DFT results

orthorhombic Sr3Mg8Zn3 (space group Immm) by r²SCAN -> hull distance 71 meV atom⁻¹, cohesive energy (E_coh) 1.74 eV per atom, density of states at the Fermi level 0.51 per eV per atom, unrenormalised electronic heat capacity coefficient 16.8 mJ/(mol K²), density 2.88 g/cm³
triclinic Ag3Ga4 (space group P-1) by r²SCAN -> hull distance 57 meV atom⁻¹, cohesive energy (E_coh) 2.80 eV per atom, density of states at the Fermi level 0.28 per eV per atom, unrenormalised electronic heat capacity coefficient 4.55 mJ/(mol K²), density 8.17 g/cm³
NiAl2Cl8 (space group C2/c) by r2SCAN+U+rVV10 -> S_vib(50 K) 46 J/(mol K), S_vib(100 K) 128 J/(mol K), S_vib(200 K) 257 J/(mol K), S_vib(298 K) 350 J/(mol K), S_vib(600 K) 530 J/(mol K), S_vib(1000 K) 668 J/(mol K)
1T-VSe2 (space group P-3m1), (0001) plane strained biaxially by +1.6% by PBEsol+DMFT -> Sommerfeld coefficient γ 14.637 mJ/(mol K²)
monoclinic Ru2Hf2C3 (space group C2/m), [001] axis strained uniaxially by +0.75% by PBEsol+DMFT -> Sommerfeld coefficient γ 9.597 mJ/(mol K²)
tetragonal V2CrGa (space group P4/mmm) by r²SCAN -> hull distance 73 meV atom⁻¹, cohesive energy (E_coh) 4.06 eV per atom, density of states at the Fermi level 0.68 per eV per atom, unrenormalised electronic heat capacity coefficient 6.44 mJ/(mol K²), density 6.82 g/cm³
hexagonal TiNbAl (space group P63/mmc) by r²SCAN -> hull distance 0.0 meV atom⁻¹, cohesive energy (E_coh) 5.28 eV per atom, density of states at the Fermi level 0.38 per eV per atom, unrenormalised electronic heat capacity coefficient 2.73 mJ/(mol K²), density 5.56 g/cm³
monoclinic Si2Se3S (space group C2) by PET-OMAD-S (machine-learned potential) -> mean linear expansion coefficient α at 300 K 20.78 ppm/°C, Grüneisen parameter at 300 K 0.803, isobaric heat capacity at 300 K 132.96 J/(mol K), entropy at 298.15 K 187.08 J/(mol K)
hexagonal Ti2GaN (space group P63/mmc), [0001] axis strained uniaxially by +2.25% by PBEsol+DMFT -> Sommerfeld coefficient γ 4.724 mJ/(mol K²)
trigonal Sr4Cd2As2Se3 (space group P-3m1) by r2SCAN+rVV10, harmonic, at constant volume -> lattice specific heat at 298 K in the harmonic approximation (r2SCAN) 266 J/(mol K)
trigonal Zr3TiIn2C2 (space group P3m1) by PBEsol+DMFT -> Sommerfeld coefficient γ 5.360 mJ/(mol K²)
NaBiS2 (space group C2/c) by r2SCAN, harmonic, at constant volume -> lattice specific heat at 298 K in the harmonic approximation (r2SCAN) 94.8 J/(mol K)
cubic Rh6Al2B(111) surface (space group Fm-3m), d_slab = 4.5 Å by PBEsol+DMFT -> Sommerfeld coefficient γ 53.100 mJ/(mol K²)
CaAg2V4O12 (space group P4/nbm) by r²SCAN -> constant-volume heat capacity at 50 K 80 J/(mol K), constant-volume heat capacity at 100 K 180 J/(mol K), constant-volume heat capacity at 200 K 296 J/(mol K), constant-volume heat capacity at 298 K 357 J/(mol K), constant-volume heat capacity at 600 K 431 J/(mol K), constant-volume heat capacity at 1000 K 458 J/(mol K)
rhombohedral Ba2Nb15O32 (space group R-3) by r²SCAN -> hull distance 0.0 meV atom⁻¹, cohesive energy (E_coh) 6.80 eV per atom, density of states at the Fermi level 0.20 per eV per atom, unrenormalised electronic heat capacity coefficient 23.0 mJ/(mol K²), density 5.78 g/cm³
tetragonal InSc (space group P4/mmm) by GGA-PBEsol -> lowest optical phonon frequency at Γ (imaginary shown as negative) 163.9 cm^-1, mean linear expansion coefficient α at 300 K 14.07 ppm/°C, in-plane (⊥ c) coefficient of linear thermal expansion at 300 K 15.70 ppm/°C, linear expansion coefficient α_∥c at 300 K 10.80 ppm/°C, Grüneisen parameter at 300 K 1.657, isobaric heat capacity at 300 K 50.08 J/(mol K)
hexagonal TaCr (space group P63/mmc) by r²SCAN -> hull distance 116 meV atom⁻¹, cohesive energy (E_coh) 5.61 eV per atom, density of states at the Fermi level 0.63 per eV per atom, unrenormalised electronic heat capacity coefficient 2.98 mJ/(mol K²), density 12.82 g/cm³, DFT+SOC formation energy 0.103 eV per atom
orthorhombic Ni5RuZn6 (space group Cmmm) by r²SCAN -> hull distance 23 meV atom⁻¹, cohesive energy (E_coh) 3.41 eV per atom, density of states at the Fermi level 0.32 per eV per atom, unrenormalised electronic heat capacity coefficient 9.0 mJ/(mol K²), density 9.17 g/cm³
Y2FeSn4 (space group Amm2), double counting: fixed, bands: r2scan, kelvin: 600 by r2SCAN+DMFT at 600 K with a fixed double counting -> magnetic-ion PDOS normalized to the total DOS at the poorer DMFT gap edge (0 when the gap is absent or determined by a wide band) 0.00 %, electronic heat capacity coefficient by DMFT 26.6 mJ/(mol K²)
tetragonal Ca2MgRh5B2 (space group P4/mbm) by r²SCAN -> hull distance 0.0 meV atom⁻¹, cohesive energy (E_coh) 5.14 eV per atom, density of states at the Fermi level 0.33 per eV per atom, unrenormalised electronic heat capacity coefficient 7.8 mJ/(mol K²), density 7.41 g/cm³
monoclinic Y6P3TeSe2 (space group C2/m) by r²SCAN -> hull distance 18 meV atom⁻¹, cohesive energy (E_coh) 5.47 eV per atom, density of states at the Fermi level 0.35 per eV per atom, unrenormalised electronic heat capacity coefficient 9.8 mJ/(mol K²), density 5.19 g/cm³, DFT+SOC formation energy -1.952 eV per atom
monoclinic Ag2CuFeO4 (space group P2/m) by r2SCAN+U -> S_vib(50 K) 16.0 J/(mol K), S_vib(100 K) 52.0 J/(mol K), S_vib(200 K) 122.4 J/(mol K), S_vib(298 K) 181.6 J/(mol K), S_vib(600 K) 305.6 J/(mol K), S_vib(1000 K) 404.0 J/(mol K)
orthorhombic SrPtGa2 (space group Cmcm) by r²SCAN -> hull distance 0.0 meV atom⁻¹, cohesive energy (E_coh) 4.12 eV per atom, density of states at the Fermi level 0.47 per eV per atom, unrenormalised electronic heat capacity coefficient 4.44 mJ/(mol K²), density 8.02 g/cm³, DFT+SOC formation energy -0.823 eV per atom
Hf2Zn2In (space group Cmmm) by r²SCAN -> hull distance 0.0 meV atom⁻¹, cohesive energy (E_coh) 3.91 eV per atom, density of states at the Fermi level 0.38 per eV per atom, unrenormalised electronic heat capacity coefficient 4.45 mJ/(mol K²), density 10.92 g/cm³, DFT+SOC formation energy -0.293 eV per atom